DFT results

crystal  symmetry  system  functional  remark  result
hexagonal Zr$_3$Pt$_2$LiZn$_3$ intermetallic  P$\bar{6}$2m, no. 189  -  OFR2  -  density of states N(E) averaged over approximately E$_F$ ± 0.2 eV 0.559 states/eV per atom
trigonal yttrium zinc aluminum germanide (YZnAlGe$_2$)  P3m1, no. 156  -  DFT-r2SCAN  -  shortest Zn–Ge bond length 2.50 angstrom; shortest Al–Ge bond length 2.54 angstrom; shortest Y–Ge bond length 2.93 angstrom
tetragonal Ga$_2$SiSe  I$\bar{4}$2d, no. 122  -0.5% equibiaxial strain in (100)  r2SCAN0  -  computed VBM–CBM gap 2.6 eV
triclinic magnesium vanadium oxide (MgV$_6$O$_{15}$)  P1, no. 1  -  r2SCAN+U  -  bulk modulus B 92 GPa
hexagonal scandium iron arsenide (Sc$_6$FeAs$_2$)  P$\bar{6}$2m, no. 189  -  DFT-r2SCAN  -  magnetization M 0.1 μB per atom
Nb-terminated 211 MAX-structured Nb$_2$AlC (0001)/scandium trialuminide (111) interface  -  -  r2SCAN+rVV10  -  interface separation energy 3.91 J m-2; adhesion work (no more than twice the surface energy of the metal) 3.00 J m-2; contact angle (CA) 0 °; interfacial distance 2.41 angstrom
CrNi2Rh3  Cmmm  -  DFT-r2SCAN  -  magnetization M 0.1 μB per atom
germanium/Si$_{0.59375}$Ge$_{0.28125}$Sn$_{0.125}$ heterojunction grown on Ge(001)  -  -  HSE06 with spin–orbit coupling  -  valence band lineup (Ge measured from Si$_{0.59375}$Ge$_{0.28125}$Sn$_{0.125}$) 0.295 eV; computed bandgap of Ge 0.716 eV; computed bandgap of Si$_{0.59375}$Ge$_{0.28125}$Sn$_{0.125}$ 0.761 eV
orthorhombic SnIn$_2$Pt$_2$RuY$_3$  Amm2, no. 38  -  DFT-r2SCAN  -  shortest Ru–Sn bond length 2.71 angstrom; shortest Ru–In bond length 2.78 angstrom; shortest Pt–Sn bond length 2.89 angstrom; shortest Y–Pt bond length 3.00 angstrom
cubic beryllium zinc telluride (BeZn$_3$Te$_4$)  P$\bar{4}$3m, no. 215  +0.75% equibiaxial strain in (111)  PBEsol+D3(BJ)  without LO-TO splitting  highest-frequency Γ mode without LO–TO splitting 451 cm^-1
tetragonal zirconium manganese boride (Zr$_2$MnB$_2$)  P4/mbm, no. 127  -  DFT-r2SCAN  -  E$_{form}$ -0.6 eV per atom
trigonal barium strontium copper antimonide (BaSrCu$_2$Sb$_2$)  P$\bar{3}$m1, no. 164  -  r2SCAN+rVV10  -  principal component of the electric field gradient at the barium site -4.24 ×10²¹ V/m²; EFG asymmetry (Ba) 0.00; Ba quadrupolar coupling magnitude 24.2 MHz; highest-frequency Ba NQR line 12.1 MHz; principal component of the electric field gradient at the strontium site -0.89 ×10²¹ V/m²; EFG asymmetry (Sr) 0.00